formula	space group	method	result
Ba2BiI	R-3m	r2SCAN+rVV10	VB1–VB2 splitting 0.00 eV
ZrNb2C2	Immm	DFT-r2SCAN	per-atom electron population of the occupied Zr(4d) states 2.9; mean energy of the filled zirconium 4d states measured from the Fermi level -2.63 eV; per-atom electron population of the occupied Nb(4d) states 4.0; mean energy of the filled niobium 4d states measured from the Fermi level -3.05 eV; per-atom electron population of the occupied C(2p) states 3.2; mean energy of the filled carbon 2p states measured from the Fermi level -3.92 eV
YAu4In	P4/mmm	DFT-r2SCAN	partial DOS of Y 4d states at EF per eV and Y atom 0.57; partial DOS of Au 5d states at EF per eV and Au atom 0.060; partial DOS of In 5s states at EF per eV and In atom 0.21; partial DOS of In 5p states at EF per eV and In atom 0.29
HgBeSe2	I-42d	DFT-r2SCAN	highest principal lattice thermal conductivity (LTC) at 300 K from an r2SCAN phonon BTE calculation 1.55 W m⁻¹ K⁻¹